First-principles data

Calculations on positive charge carriers (holes) in rhombohedral Ba4Nb2TeO12 (No. 160) with HSE06+SOC (remark: The holes are so heavy that they may hop rather than move in bands, which the calculation assumes) yield a Seebeck coefficient at 300 K (doping 1e+18 per cm³) of 777 μV/K, a Seebeck coefficient at 300 K (doping 1e+19 per cm³) of 578 μV/K, a Seebeck coefficient at 300 K (doping 1e+20 per cm³) of 381 μV/K and a Seebeck coefficient at 300 K (doping 1e+21 per cm³) of 189 μV/K.
With r2SCAN+SOC, we obtain for conduction electrons in pyrite-type PdSb2 (remark: The undoped crystal's own electrons and holes change the coefficient by 10 μV/K or more up to 10²¹ per cm³ at 300 K, up to 10²¹ at 600 K and up to 10²¹ at 900 K, and the second set's often at heavier doping and lower temperature too. Those values, of which some even have their sign reversed, hang on the overlap, and on giving electrons and holes the same relaxation time. HSE06 gives these bands no gap) a Seebeck coefficient at 300 K (doping 1e+18 per cm³) of 21 μV/K, a Seebeck coefficient at 300 K (doping 1e+19 per cm³) of 21 μV/K, a Seebeck coefficient at 300 K (doping 1e+20 per cm³) of 21 μV/K and a Seebeck coefficient at 300 K (doping 1e+21 per cm³) of 8 μV/K.
Calculations on holes in SrNb4O11 (P6322) with r2SCAN+SOC yield a Seebeck coefficient at 300 K (doping 1e+18 per cm³) of 643 μV/K, a Seebeck coefficient at 300 K (doping 1e+19 per cm³) of 447 μV/K, a Seebeck coefficient at 300 K (doping 1e+20 per cm³) of 270 μV/K and a Seebeck coefficient at 300 K (doping 1e+21 per cm³) of 146 μV/K.
With r2SCAN+SOC, we obtain for conduction electrons in triclinic BaZnSn2F8 (No. 2) a Seebeck coefficient at 300 K (doping 1e+18 per cm³) of -574 μV/K, a Seebeck coefficient at 300 K (doping 1e+19 per cm³) of -379 μV/K, a Seebeck coefficient at 300 K (doping 1e+20 per cm³) of -198 μV/K and a Seebeck coefficient at 300 K (doping 1e+21 per cm³) of -81 μV/K.
Calculations on positive charge carriers (holes) in monoclinic CuH10C10P2O2I (No. 5) with HSE06+SOC yield a Seebeck coefficient at 300 K (doping 1e+18 per cm³) of 625 μV/K, a Seebeck coefficient at 300 K (doping 1e+19 per cm³) of 427 μV/K, a Seebeck coefficient at 300 K (doping 1e+20 per cm³) of 227 μV/K and a Seebeck coefficient at 300 K (doping 1e+21 per cm³) of 19 μV/K.
With HSE06+SOC, we obtain for positive charge carriers (holes) in monoclinic Ba2CaSnTe4 (No. 10) a Seebeck coefficient at 300 K (doping 1e+18 per cm³) of 506 μV/K, a Seebeck coefficient at 300 K (doping 1e+19 per cm³) of 319 μV/K, a Seebeck coefficient at 300 K (doping 1e+20 per cm³) of 195 μV/K and a Seebeck coefficient at 300 K (doping 1e+21 per cm³) of 85 μV/K.
Calculations on positive charge carriers (holes) in trigonal Sr2CaS3 (No. 164) with HSE06+SOC yield a Seebeck coefficient at 300 K (doping 1e+18 per cm³) of 525 μV/K, a Seebeck coefficient at 300 K (doping 1e+19 per cm³) of 330 μV/K, a Seebeck coefficient at 300 K (doping 1e+20 per cm³) of 157 μV/K and a Seebeck coefficient at 300 K (doping 1e+21 per cm³) of 54 μV/K.
With HSE06+SOC, we obtain for conduction electrons in orthorhombic SrLaAgTe2S (No. 63) a Seebeck coefficient at 300 K (doping 1e+18 per cm³) of -426 μV/K, a Seebeck coefficient at 300 K (doping 1e+19 per cm³) of -232 μV/K, a Seebeck coefficient at 300 K (doping 1e+20 per cm³) of -79 μV/K and a Seebeck coefficient at 300 K (doping 1e+21 per cm³) of -25 μV/K.